Sc6SiTe5 [C2/m], (10-1) surface, ending in Sc over Sc4SiTe5; r2SCAN meta-GGA; outer atoms move out from slab middle (Sc) -0.56 Å
(0001)-oriented 3R-tantalum carbosulfide surface [No. 166], S termination above Ta; r2SCAN+rVV10; outer atoms move out from slab middle (S) 0.02 Å
(1 0 1)-oriented Hf2Pd2InSb surface [No. 122], half a plane of Pd termination above HfSb; r2SCAN meta-GGA; outer atoms move out from slab middle (Pd) -0.17 Å
(0 0 1)-oriented Ba3GeO surface [No. 140], half a plane of Ba2O termination above BaGe; r2SCAN+rVV10; outer atoms move out from slab middle (Ba) 0.00 Å; outer atoms move out from slab middle (O) -0.29 Å
(1 0 0)-oriented Ca4As2S surface [No. 122], half a plane of S termination above 2 Ca; r2SCAN meta-GGA; outer atoms move out from slab middle (S) -0.20 Å
(10-11)-oriented Mo3N2 surface [No. 166], N termination above Mo; r2SCAN meta-GGA; outer atoms move out from slab middle (N) -0.17 Å
(1 1 0)-oriented tellurium dioxide surface [No. 46], O termination above Te; r2SCAN meta-GGA; outer atoms move out from slab middle (O) -0.23 Å
xenotime YPO4 [I41/amd], (101) surface, ending in Y over 2 O; r2SCAN meta-GGA; outer atoms move out from slab middle (Y) -0.28 Å
(1 2 1)-oriented perovskite TlCrO3 surface, O termination above 2 O; r2SCAN+U; outer atoms move out from slab middle (O) -0.20 Å
(1 0 0)-oriented Ta3Zn2N surface [No. 213], half a plane of TaN termination above Zn; r2SCAN meta-GGA; outer atoms move out from slab middle (N) -0.33 Å; outer atoms move out from slab middle (Ta) -0.27 Å
(0 0 1)-oriented TiAl3-type VPd3 surface, half a plane of Pd termination above VPd; r2SCAN meta-GGA; outer atoms move out from slab middle (Pd) -0.32 Å
(01-12)-oriented calcite-type chromium borate surface, half a plane of BO termination above O; r2SCAN+U; outer atoms move out from slab middle (B) -0.56 Å; outer atoms move out from slab middle (O) -0.18 Å
(1 0 0)-oriented alpha-strontium metatantalate surface, 2 O termination above Sr; r2SCAN meta-GGA; outer atoms move out from slab middle (O) 0.06 Å
(0 1 0)-oriented Sr2TmSbO6 surface [No. 14], O termination above O and SrO; r2SCAN meta-GGA; outer atoms move out from slab middle (O) -0.35 Å
(1 1 0)-oriented ordered In0.2Al0.8Sb surface [No. 44], half a plane of In termination above Sb; r2SCAN+rVV10; outer atoms move out from slab middle (In) -0.83 Å